DFT results

r2SCAN run on NaBi2InO6 in P3 finished: unit-cell volume = 414.9 Å³, number of formula units Z = 3
PBEsol run on HfGeO₄ in Pmn2₁ finished: cell volume = 130.6 Å³, number of formula units Z = 2
r2SCAN run on PtCo₂Cr in P4/mmm finished: cell volume (4 atoms) = 50.36 Å³
MACE-MPA-0 (machine-learned potential) run on ZnMg₆Se₇ in R-3m finished: unit cell volume (hexagonal axes) = 865.5 Å³, number of formula units Z = 3, volume per atom = 20.61 Å³
PBEsol run on TiCaO₃ in R3m finished: volume of the unit cell (hexagonal axes, 15 atoms) = 172.4 Å³
HSE06 run on Ga₅Ir₂ in C2/c finished: cell volume V = 453.7 Å³, number of atoms in the cell = 28
r2SCAN+D3(BJ)-ATM run on AlGaAu₂O₄ in Pmma finished: unit cell volume (16 atoms) = 184.1 Å³
r2SCAN+rVV10 run on Pb₂KBr₅ in P2₁/c finished: unit-cell volume (32 atoms) = 996.8 Å³
r2SCAN run on Eu₂HIF₂ in P-3m1 finished: cell volume V = 119.8 Å³, number of atoms in the cell = 6
PET-MAD-S 1.6 (machine-learned potential) run on TiZrZn₂N₄ in P2/m finished: conventional cell volume = 84.57 Å³, number of atoms in the cell = 8
BLYP run on NbTaLu₂O₈ in I-4 finished: volume of the conventional unit cell = 305.4 Å³, number of atoms in the cell = 24
CHGNet 0.3.0 (machine-learned potential) run on Zn2SSe in P3m1 finished: unit cell volume = 175.5 Å³, number of formula units Z = 2
PBEsol run on monoclinic Cu₂GeS₃ in Cc finished: conventional cell volume (Z = 4) = 430.2 Å³
BLYP run on C15 Rh₂La in Fd-3m finished: volume of the conventional unit cell = 484.1 Å³, number of atoms in the cell = 24, volume per atom = 20.17 Å³
r2SCAN+D3(BJ) run on LaCa₂O₂ in R-3m finished: conventional cell volume (hexagonal axes, Z = 3) = 290.5 Å³
CHGNet 0.3.0 (machine-learned potential) run on BeF₂ in P6₂22 finished: unit-cell volume (Z = 3) = 112.1 Å³